{"formula": "hexagonal SSeW", "sg": "P-6m2", "xc": "r²SCAN+D3(BJ)-ATM", "volume of the unit cell (Z = 2) [Å³]": 116.7, "volume per atom [Å³]": 19.45}
{"formula": "tetragonal O7P2Ti", "sg": "P4bm", "xc": "r²SCAN+rVV10", "volume of the unit cell (Z = 4) [Å³]": 564.0}
{"formula": "tetragonal Ag8Al", "sg": "I4/mmm", "xc": "r2SCAN", "volume of the unit cell [Å³]": 306.5, "number of formula units Z": 2, "volume per atom [Å³]": 17.03}
{"formula": "monoclinic As4In2Sr3", "sg": "C2/c", "xc": "r²SCAN+rVV10", "volume of the unit cell (Z = 4) [Å³]": 1041, "volume per atom [Å³]": 28.92}
{"formula": "rhombohedral BiLi2Rb", "sg": "R3m", "xc": "r2SCAN", "volume of the unit cell (hexagonal axes, Z = 3) [Å³]": 409.9}
{"formula": "monoclinic ClKO3", "xc": "HSE06", "volume of the unit cell [Å³]": 181.4, "number of formula units Z": 2}
{"formula": "HfTi3O8", "sg": "I-42m", "xc": "optB88-vdW", "volume of the unit cell (24 atoms) [Å³]": 249.3}
{"formula": "trigonal F6Na2Re", "sg": "P-3m1", "xc": "SevenNet-0+D3(BJ) (machine-learned potential)", "volume of the unit cell [Å³]": 116.7, "number of formula units Z": 1}
{"formula": "rhombohedral Ag4NiO", "sg": "R3m", "xc": "r2SCAN", "volume of the unit cell (hexagonal axes) [Å³]": 271.1, "number of atoms in the cell": 18, "volume per atom [Å³]": 15.06}
{"formula": "orthorhombic La4NiPd2Pt", "sg": "Pmm2", "xc": "HISS", "volume of the unit cell [Å³]": 202.0, "number of atoms in the cell": 8}
{"formula": "tetrataenite (FeNi)", "xc": "r2SCAN", "volume of the unit cell (Z = 1) [Å³]": 22.26, "volume per atom [Å³]": 11.13}
{"formula": "tetragonal Mo5NbTa4", "sg": "P4/mmm", "xc": "SevenNet-0 (machine-learned potential)", "volume of the unit cell [Å³]": 169.5, "number of formula units Z": 1}
{"formula": "orthorhombic Bi2SbZr3", "sg": "Cmcm", "xc": "PBEsol", "volume of the unit cell [Å³]": 573.9, "number of atoms in the cell": 24}
{"formula": "tetragonal Co2I3N5Ti10", "sg": "P-4m2", "xc": "r2SCAN", "volume of the unit cell [Å³]": 706.8, "number of atoms in the cell": 40, "volume per atom [Å³]": 17.67}
{"formula": "c-O2Zr", "xc": "PBE", "volume of the unit cell [Å³]": 134.2, "number of formula units Z": 4}
{"formula": "orthorhombic CoKO2", "sg": "Pca21", "xc": "r²SCAN+U", "volume of the unit cell [Å³]": 248.6, "number of formula units Z": 4, "volume per atom [Å³]": 15.54}
{"formula": "rhombohedral CdMnS2", "sg": "R3m", "xc": "PBEsol", "remark": "not the ground state", "volume of the unit cell (hexagonal axes, Z = 3) [Å³]": 275.9}
{"formula": "Pd8GaGe2", "sg": "Immm", "xc": "PET-MAD-S 1.6 (machine-learned potential)", "volume of the unit cell (22 atoms) [Å³]": 331.5}
{"formula": "tetragonal LuP2Ru2", "sg": "I4/mmm", "xc": "BLYP+U", "volume of the unit cell [Å³]": 162.4, "number of atoms in the cell": 10}
{"formula": "trigonal Ge3Li3Ni2Sc3", "sg": "P3m1", "xc": "PBE", "volume of the unit cell [Å³]": 164.9, "number of atoms in the cell": 11}
{"formula": "tetragonal La2P3Rh4", "sg": "I-4m2", "xc": "r2SCAN", "volume of the unit cell (18 atoms) [Å³]": 322.7}
{"formula": "CuMg2AlTe4", "sg": "I-42m", "xc": "PBEsol", "volume of the unit cell [Å³]": 479.2, "number of formula units Z": 2}
{"formula": "rhombohedral BaN2Ni2O8", "sg": "R-3", "xc": "PBEsol", "volume of the unit cell (hexagonal axes) [Å³]": 407.8, "number of formula units Z": 3}
{"formula": "rhombohedral BiO24P6TaTi2", "sg": "R3", "xc": "r²SCANh", "volume of the unit cell (hexagonal axes, Z = 3) [Å³]": 1390}
{"formula": "SrUO2(SeO3)2", "sg": "P-1", "xc": "r2SCAN", "volume of the unit cell [Å³]": 395.8, "number of atoms in the cell": 24}
{"formula": "monoclinic CuKPRb", "sg": "P21/m", "xc": "r²SCAN+rVV10", "volume of the unit cell [Å³]": 214.6, "number of atoms in the cell": 8}
{"formula": "hexagonal BeNSSc", "sg": "P63mc", "xc": "r²SCAN+rVV10", "volume of the unit cell (8 atoms) [Å³]": 106.2, "volume per atom [Å³]": 13.28}
{"formula": "NaLi2AcP2", "sg": "P-3m1", "xc": "r²SCAN+D3(BJ)", "volume of the unit cell (6 atoms) [Å³]": 119.1}
{"formula": "orthorhombic CeO16Th7", "sg": "Fmmm", "xc": "r2SCAN", "volume of the unit cell (Z = 4) [Å³]": 1392}
{"formula": "tetragonal In2MgP4Sn", "sg": "P-42m", "xc": "r²SCAN+rVV10", "volume of the unit cell (Z = 1) [Å³]": 200.6}
{"formula": "Ti4Nb13", "sg": "I4/m", "xc": "PBEsol", "volume of the unit cell [Å³]": 585.8, "number of atoms in the cell": 34, "volume per atom [Å³]": 17.23}
{"formula": "monoclinic Ga2InP3", "sg": "C2/m", "xc": "PBEsol", "volume of the unit cell (Z = 4) [Å³]": 523.8, "volume per atom [Å³]": 21.82}